First-principles data

When orthorhombic Pd2PtTe2 in No. 72 is calculated with r2SCAN, the resistivity times mean free path along worst axis is 18.7 ×10⁻¹⁶ Ω m².
When rhombohedral Y2SeH4 in No. 166 is calculated with r2SCAN+D3(BJ), the lowest optical phonon at the zone centre (negative if imaginary) is 113.9 cm⁻¹, the mean electronic relative permittivity is 7.351 and the long-wavelength refractive index (mean over directions) is 2.711.
When Na1.5Li1.5ScF6 garnet is calculated with r2SCAN, the rms displacement along one axis at 298 K (Na) is 0.134 Å, the rms displacement along one axis at 298 K (Li) is 0.121 Å, the rms displacement along one axis at 298 K (Sc) is 0.097 Å and the rms displacement along one axis at 298 K (F) is 0.125 Å.
When orthorhombic Sr2Ag5Al5 in No. 38 is calculated with r2SCAN, the absorption of a small sphere in water (400 to 700 nm) is 15 μm²/μm³ and the absorption of a small sphere in water (700 to 1350 nm) is 5.3 μm²/μm³.
When Y2IrO6 in P21/c is calculated with HSE06, the computed band gap is 1.83 eV.
We ran LDA on substitutional gallium on the tin site (GaSn) in monoclinic Mg2SnZnO4 in No. 6 (on 1 of 4 sublattice sites) (remark: doubtful: it includes the strain energy of another functional's geometry) and found that its substitution energy is -0.32 eV.
We ran r2SCAN on La2Ru3RhSi4 in P-4m2 and found that its nearest neighbours (Ru–Si) is 2.37 Å, its nearest neighbours (Rh–Si) is 2.39 Å and its nearest neighbours (La–Ru) is 3.25 Å.
When TaPd3 on Si(001) is calculated with r2SCAN with HSE06 band edges (remark: this method failed its lab check), the electron barrier is 0.46 eV and the hole barrier is 0.66 eV.
We ran r2SCAN on YRh3P in I4mm and found that its states at the Fermi level is 0.42 per eV per atom.
When orthorhombic Mn5Sb in No. 65 is calculated with r2SCAN + spin-orbit coupling, the magnetic anisotropy constant is 0.18 MJ/m³, the magnetic anisotropy energy is 0.021 meV per magnetic atom, the magnetic anisotropy field is 1.2 T, the magnetic hardness parameter is 1.23, the bound on the energy product is 30 kJ/m³ and the spin magnetisation is 0.39 T.
When tetragonal Ba10MnRu4O20 in No. 139 is calculated with r2SCAN+U, the magnetisation is 0.26 T and the spin polarisation at Fermi level is -87 %.
We ran r2SCAN on tetragonal Sr2LaAgF8 in No. 139 and found that its lattice thermal conductivity in its best direction at 300 K by the Boltzmann equation in r2SCAN is 2.55 W/(m K).
We ran PBEsol+DMFT on tetragonal CaPtMnSi2 in No. 119 and found that its largest lasting moment of a d shell in the paramagnet is 2.551 μB and its largest instantaneous moment of a d shell is 2.977 μB.
When trigonal Ba2TeF2 in No. 164 is calculated with HSE06, the computed band gap is 3.05 eV.
We ran r2SCAN+rVV10 on I-42d SiO2(110) on P63/mmc Ru(10-11) (remark: an idealized interface; this method failed its lab check) and found that its inverse interface capacitance with frozen ions is -2.9 m²/F and its added equivalent oxide thickness with frozen ions is -1.0 Å.
When TaCrMnGa in F-43m is calculated with r2SCAN, the magnetic moment is 0.75 μB per atom.
When orthorhombic AgZrF5 in No. 71 is calculated with r2SCAN, the nearest neighbours (Zr–F) is 1.98 Å and the nearest neighbours (Ag–F) is 2.33 Å.
When triclinic C11H12ClF3N2O2RuS in No. 2 is calculated with r2SCAN+rVV10, the energy above hull is 358 meV/atom, the cohesive energy is 4.66 eV/atom and the density is 2.03 g/cm³.
We ran r2SCAN on La4Ni2Al5 in P2/m (remark: metallic, and in good metals electrons carry most of the heat) and found that its bulk over shear modulus is 3.35, its longitudinal sound speed is 3.99 km/s, its transverse sound speed is 1.84 km/s, its mean sound speed is 2.08 km/s, its Debye temperature is 215 K and its minimum lattice thermal conductivity is 0.52 W/(m K).
We ran LDA on monoclinic Cu2OSe in No. 9 and found that its density of states within about 0.2 eV of the Fermi level is 0.840 states/eV per atom.
When hexagonal Mn4AlGeC2 in No. 187 is calculated with r2SCAN, the field gradient Vzz (Al) is -2.57 ×10²¹ V/m², the field gradient's asymmetry (Al) is 0.00, the quadrupole coupling size (Al) is 9.11 MHz, the highest NQR line (Al) is 2.73 MHz, the field gradient Vzz (Ge) is -15.4 ×10²¹ V/m² and the field gradient's asymmetry (Ge) is 0.00.
When trigonal Zn6S3Se2Te in No. 156 (+1.5% biaxial strain in (0001), no Poisson relaxation) is calculated with SevenNet-l3i5+D3(BJ) (machine-learned potential) (remark: without LO-TO splitting), the highest zone-center phonon is 305 cm⁻¹.
We ran HSE06 on substitutional selenium on the aluminum site (SeAl) in 2H-cuprous aluminate in No. 194 (on 1 of 8 sublattice sites) and found that its substitution energy is 11.02 eV.
We ran r2SCAN on hexagonal MgZnAl in No. 189 and found that its colour CIELAB (L*) is 88, its colour CIELAB (a*) is 4, its colour CIELAB (b*) is -6 and its colour CIELAB (C*) is 7.